Simulation summary

We ran HSE06 on Ag$_2$HgGeTe$_4$ (I$\bar{4}$2m, No. 121) ((100) plane strained biaxially by +1.5%) and found that its calculated E$_g$^dir is 0.193 eV, its E$_{strain}$ is 2.291 meV/atom and its mean in-plane stress σ$_∥$ (positive = tensile) is 0.700 GPa.
We ran r2SCAN on CuAu$_6$Zn$_8$ (R$\bar{3}$, No. 148) and found that its reflectance at 450 nm is 60 %, its reflectance at 550 nm is 68 %, its reflectance at 633 nm is 66 % and its reflectance at 650 nm is 67 %.
We ran r2SCAN on CaLaAu$_4$ (I$\bar{4}$m2, No. 119) and found that its ρλ product along the least favorable axis is 25.5 ×10⁻¹⁶ Ω m².
When Pb3Se2At2 (C2/m) is calculated with r2SCAN+rVV10, the shortest Pb–Se distance is 2.90 Å and the shortest Pb–At distance is 3.29 Å.
When the In$_x$Ga$_{1-x}$As (x = 0.625)/In$_x$Al$_{1-x}$As (x = 0.6875) heterojunction (substrate: InP(001)) is calculated with HSE06+SOC, the ΔE$_c$ (In$_{0.6875}$Al$_{0.3125}$As relative to In$_{0.625}$Ga$_{0.375}$As) is 0.340 eV, the ΔE$_v$ (In$_{0.625}$Ga$_{0.375}$As relative to In$_{0.6875}$Al$_{0.3125}$As) is 0.127 eV, the calculated energy gap of In$_{0.625}$Ga$_{0.375}$As is 0.536 eV and the calculated energy gap of In$_{0.6875}$Al$_{0.3125}$As is 1.00 eV.
We ran r2SCAN with HSE06 band edges on Be incorporated on the B sublattice (Be$_{B}$) in SrB$_2$O$_4$ (Pbcn, No. 60) and found that its spectral width of the emission at room temperature (e⁻ capture, initial q = 0) is 0.82 eV.
We ran r2SCAN on Tl$_8$HfMo$_6$O$_{24}$ (C2/m, No. 12) and found that its B is 21.8 GPa.
We ran PBEsol on ordered AlP$_{0.2}$Sb$_{0.8}$ (R3m, No. 160) (pressure: 1.5 GPa) and found that its lowest q = 0 optical phonon frequency ν$_{opt}$ (minus sign if imaginary) is 36.71 1/cm, its lattice thermal conductivity (κ$_{xx}$ + κ$_{yy}$ + κ$_{zz}$)/3 at room temperature is 18.91 W/(m·K), its lattice thermal conductivity perpendicular to the c axis at room temperature is 20.58 W/(m·K) and its mean κ$_{lat}$ of the monoisotopic crystal at room temperature is 19.15 W/(m·K).
We ran r2SCAN with HSE06 band edges on Li incorporated on the Ca sublattice (Li$_{Ca}$) in monoclinic double perovskite Sr$_2$CaMoO$_6$ and found that its ZPL energy for electron capture by the 0 charge state is 2.65 eV, its relaxation energy for electron capture in charge state 0 is 1.34 eV, its average phonon energy ⟨ħω⟩ for electron trapping at a defect of charge 0 is 47 meV, its lower bound to the Huang-Rhys S factor for electron capture at a centre in charge state 0 is 28.5, its classical barrier for nonradiative electron capture in the 0 charge state is 0.32 eV and its luminescence peak if a centre of charge 0 captures an electron radiatively is 1.31 eV.
We ran r2SCAN shifted to the HSE06 gap on Ca$_2$WN$_3$ (P$\bar{1}$, No. 2) and found that its long-wavelength refractive index is 2.52, its optical permittivity ε$_{opt}$ is 6.37, its refractive index at a wavelength of 589 nm is 2.83, its long-wavelength birefringence is 0.274, its birefringence Δn at 589 nm is 0.398 and its lowest photon energy with direct absorption coefficient α$_{dir}$ ≥ 1 μm⁻¹ is 1.91 eV.
When CsCuUTe$_3$ (Cmcm, No. 63) is calculated with r2SCAN+rVV10, the shortest Cu–Te distance is 2.61 Å, the shortest U–Te distance is 3.02 Å and the shortest Cs–Te distance is 3.78 Å.
When Cs$_2$B$_{12}$H$_{12}$ (Fm$\bar{3}$, No. 202) is calculated with r2SCAN, the shortest B–H distance is 1.20 Å and the shortest Cs–H distance is 3.13 Å.
When Mo$_3$Mg (Pm$\bar{3}$n, No. 223) is calculated with r2SCAN, the ΔE$_f$ is 0.3 eV per atom.
We ran HSE06 on Rb3LiCu2Cl8 (C2/m) and found that its magnitude of the largest Cu magnetic moment within atomic spheres is 0.69 μB.
We ran r2SCAN with HSE06 band edges on N incorporated on the O sublattice (N$_{O}$) in wolframite-type ZnWO$_4$ (Wyckoff position 4g (0.24, 0.12, 0.6), chemical potential limit giving the lowest defect formation energy) (remark: further charges may be stable) and found that its formation energy with the Fermi level at midgap is 2.23 eV.
When In2Se3 (Cc) is calculated with r2SCAN and r2SCAN+rVV10, the static ε$_r$ is 11. Experimentally, In2Se3 (phase not stated) has a static permittivity of 16.68.
We ran r2SCAN on Ag$_2$ZnF$_6$ (P2$_1$/c, No. 14) and found that its shortest Zn–F distance is 1.98 Å and its shortest Ag–F distance is 2.10 Å.
When holes in CuCdGaS3 (Cm) is calculated with r2SCAN+SOC (remark: The undoped crystal's own electrons and holes change the coefficient by 10 μV/K or more up to 10¹⁸ per cm³ at 600 K and up to 10¹⁹ at 900 K, and the second set's often at heavier doping and lower temperature too. Those values, of which some even have their sign reversed, hang on the gap, and on giving electrons and holes the same relaxation time. r2SCAN usually makes a gap too narrow. HSE06 gives these bands a gap of 1.42 eV), the 900 K Seebeck coefficient when doped to 1e+18 carriers per cubic centimeter is -139 uV/K, the 900 K Seebeck coefficient when doped to 1e+19 carriers per cubic centimeter is 357 uV/K, the 900 K Seebeck coefficient when doped to 1e+20 carriers per cubic centimeter is 299 uV/K and the 900 K Seebeck coefficient when doped to 1e+21 carriers per cubic centimeter is 116 uV/K.
We ran HSE06 on an Al–vacancy defect pair (Al$_{Zn}$–Va$_{S}$) in zinc-blende ZnS and found that its transition level ε(3+/+) measured from the VBM is 0.97 eV, its transition level ε(3+/+) measured down from the CBM is 2.40 eV, its transition level ε(+/-) measured from the VBM is 2.52 eV and its transition level ε(+/-) measured down from the CBM is 0.85 eV.
We ran r2SCAN+rVV10 on Rb2SrInSb2 (Ibam, No. 72) and found that its electric field gradient V$_{zz}$ at Sb is -23.0 ×10²¹ V/m², its asymmetry parameter of the electric field gradient at Sb is 0.95, its Sb NQCC (absolute value) is 302 MHz and its max. NQR freq. (Sb) is 80.4 MHz.
We ran r2SCAN on MgCo$_4$As$_2$ (P4$_2$/mnm, No. 136) and found that its J$_s$ is 0.62 T and its degree of spin polarisation at the Fermi energy is -10 %.
We ran PBEsol on CaGeTe$_2$ (R$\bar{3}$m, No. 166) and found that its volume is 29 A^3/atom.
We ran r2SCAN+rVV10 on monolayer InSe on VTe2 and found that its ideal work of separation (unrelaxed) is 0.235 J m-2, its height of the monolayer above the substrate surface is 3.63 Å, its contact work function is 4.83 eV and its vacuum level with the sheet relative to that without it is 0.0286 eV.
We ran HSE06 on ordered Cd$_{0.25}$Zn$_{0.75}$Se (P$\bar{4}$m2, No. 115) ((110) plane strained biaxially by +1.5%) (remark: without LO-TO splitting) and found that its highest-frequency Γ mode without LO–TO splitting is 230 1/cm.
We ran r2SCAN+rVV10 on Au$_8$Sn$_3$ (C2/m, No. 12) and found that its ΔE$_f$ is 0.0 eV per atom.
We ran QSGW on ZrGeO4 (Cmmm) and found that its calculated band gap is 4.4 eV.
We ran r2SCAN+rVV10 on InGeSe (R-3m) (at 300 K) and found that its phonon frequency at which cumulative κ$_{lat}$ reaches 50% of the total is 47 1/cm and its phonon frequency at which cumulative κ$_{lat}$ reaches 90% of the total is 95 1/cm.
When Sc$_3$P$_2$Se (P6$_3$/mmc, No. 194) is calculated with r2SCAN, the plasma energy is 3.22 eV, the rms Fermi velocity ⟨v_F²⟩^(1/2) is 5.53 ×10⁵ m/s, the ρ$_{0λ}$ product is 26.4 ×10⁻¹⁶ Ω m², the ω$_p$,min is 0.74 eV, the ω$_p$,max is 3.91 eV and the best-axis ρλ is 18.0 ×10⁻¹⁶ Ω m².
When hole transport in ordered In$_{0.875}$Al$_{0.125}$Sb (F$\bar{4}$3m, No. 216) is calculated with r2SCAN+SOC (remark: The undoped crystal's own electrons and holes change the coefficient by 10 μV/K or more up to 10¹⁸ per cm³ at 300 K, up to 10¹⁹ at 600 K and up to 10¹⁹ at 900 K, and the second set's often at heavier doping and lower temperature too. Those values, of which some even have their sign reversed, hang on the gap, and on giving electrons and holes the same relaxation time. r2SCAN usually makes a gap too narrow. HSE06 gives these bands a gap of 0.38 eV), the maximum PF/τ at room temperature is 4.5 ×10¹⁰ W/(m K² s), the maximum PF/τ at 600 K is 14 ×10¹⁰ W/(m K² s) and the maximum PF/τ at 900 K is 26 ×10¹⁰ W/(m K² s).
When GeTc$_2$O$_6$ (P$\bar{3}$1m, No. 162) is calculated with HSE06, the magnetization M is 0.0 μB per atom.
We ran r2SCAN on BaCo$_2$AsP (I4mm, No. 107) and found that its As 4p electron count per atom (filled states) is 4.1, its occupied As 4p band centre relative to E$_F$ is -3.95 eV, its P 3p electron count per atom (filled states) is 4.0 and its occupied P 3p band centre relative to E$_F$ is -4.26 eV.
We ran r2SCAN+rVV10 on ordered Ba$_{0.5}$Ca$_{0.5}$S (P6$_3$/mmc, No. 194) and found that its K/μ is 1.69, its longitudinal wave speed c$_L$ is 5.05 km/s, its shear wave velocity is 2.91 km/s, its average elastic wave velocity v$_m$ is 3.23 km/s, its characteristic Debye temperature Θ is 320 K and its κ$_L$,min is 0.67 W/(m·K).